## ilmenite-type CaSnO3 (01-12) with a cubic GaP (110) overlayer
r2SCAN+rVV10 with HSE06 band edges results
valence offset (film less substrate): 2.99 eV
conduction offset (film less substrate): 0.404 eV

## zircon-type HfSiO4 (100) with a monoclinic Y2SiO5 (10-1) overlayer
r2SCAN+rVV10 with HSE06 band edges results
valence offset (film less substrate): 0.346 eV
conduction offset (film less substrate): -0.384 eV

## orthorhombic Sr3As4 (010) with a rhombohedral KErTe2 (0001) overlayer
r2SCAN+rVV10 with HSE06 band edges results
remark: 4f levels left out
valence offset (film less substrate): 0.13 eV
conduction offset (film less substrate): 0.64 eV

## orthorhombic PdS2 (001) with a tetragonal BiOCl (001) overlayer
r2SCAN+rVV10 with HSE06 band edges results
valence offset (film less substrate): -2.82 eV
conduction offset (film less substrate): -0.366 eV

## Fm-3m NaI(100) on P63/mmc Sc2O2S(0001)
r2SCAN+rVV10 with HSE06 band edges results
valence offset (film less substrate): 0.0889 eV
conduction offset (film less substrate): 1.31 eV

## orthorhombic InGaN2 (100) [wurtzite (11-20)] with an α-NdB3O6 (10-1) overlayer
r2SCAN+rVV10 with HSE06 band edges results
remark: 4f levels left out
valence offset (film less substrate): -1.75 eV
conduction offset (film less substrate): 4.11 eV

## monoclinic TaON (100) with a cubic GaP (110) overlayer
r2SCAN+rVV10 with HSE06 band edges results
valence offset (film less substrate): 1.64 eV
conduction offset (film less substrate): 0.774 eV

## orthorhombic KO (010) with a cubic ScNiBi (110) overlayer
r2SCAN+rVV10 with HSE06 band edges results
valence offset (film less substrate): 3.00 eV
conduction offset (film less substrate): -1.04 eV

## cubic GaAs (110) with a chalcopyrite MgGeAs2 (110) overlayer
r2SCAN+rVV10 results
remark: not checked against measurements
valence offset (film less substrate): -0.31 eV
conduction offset (film less substrate): -0.02 eV

## monoclinic Ta2O5 (110) with a tetragonal Sr3Ti2O7 (001) overlayer
r2SCAN+rVV10 with HSE06 band edges results
valence offset (film less substrate): -0.10 eV
conduction offset (film less substrate): -1.33 eV

## tetragonal ZnGeP2 (110) with a tetragonal ZnGeAs2 (110) overlayer
r2SCAN+rVV10 results
remark: not checked against measurements
valence offset (film less substrate): 0.38 eV
conduction offset (film less substrate): -0.42 eV

## trigonal MgCl2 (0001) with a cubic K2SiF6 (111) overlayer
r2SCAN+rVV10 with HSE06 band edges results
valence offset (film less substrate): -0.673 eV
conduction offset (film less substrate): 2.53 eV

## Cmc21 Si2N2O(110) on R-3 MgTiO3(01-12)
r2SCAN+rVV10 with HSE06 band edges results
valence offset (film less substrate): 0.594 eV
conduction offset (film less substrate): 1.98 eV

## tetragonal GeO2 (100) with a trigonal SrMg2N2 (10-11) overlayer
r2SCAN+rVV10 with HSE06 band edges results
valence offset (film less substrate): 2.99 eV
conduction offset (film less substrate): 2.19 eV

## tetragonal CdSiAs2 (110) with a tetragonal InGaP2 (112) [zincblende (110)] overlayer, coincidence cell 3
r2SCAN+rVV10 with HSE06 band edges results
remark: not checked against measurements
valence offset (film less substrate): -0.20 eV
conduction offset (film less substrate): 0.13 eV

## tetragonal CdGeAs2 (110) with a tetragonal AgGaSe2 (110) overlayer
r2SCAN+rVV10 with dielectric-dependent hybrid r2SCAN band edges results
remark: not checked against measurements
valence offset (film less substrate): -0.72 eV
conduction offset (film less substrate): 0.43 eV